Calculated properties

Within PET-OMat-S+D3(BJ) (machine-learned potential), monoclinic InCsSe₂ in No. 15 is found to have a cell volume of 589.9 Å³ and a number of atoms in the cell of 16.
MoAg2 in Immm was studied in r²SCAN, where its unit cell volume equals 99.86 Å³, its number of formula units Z equals 2 and its volume per atom equals 16.64 Å³.
tetragonal Pd₄Au in No. 139 was studied in r²SCAN, where its unit cell volume (Z = 2) equals 154.3 Å³ and its volume per atom equals 15.43 Å³.
PrRu4B4 in I41/acd was studied in r²SCAN, where its volume of the conventional unit cell (Z = 8) equals 856.8 Å³ and its volume per atom equals 11.90 Å³.
BaAgAl3 in I4mm was studied in PET-OMAD-S (machine-learned potential), where its cell volume (10 atoms) equals 227.2 Å³.
tetragonal ZnNa₂SiSe₄ in No. 121 was studied in N12, where its conventional cell volume equals 355.2 Å³ and its number of atoms in the cell equals 16.
monoclinic In₂LiAgTe₄ in No. 5 was studied in PET-OMat-S+D3(BJ) (machine-learned potential), where its conventional cell volume equals 522.5 Å³, its number of atoms in the cell equals 16 and its volume per atom equals 32.66 Å³.
monoclinic Ni₂YB₂ in No. 15 was studied in r²SCAN, where its unit cell volume (20 atoms) equals 240.4 Å³ and its volume per atom equals 12.02 Å³.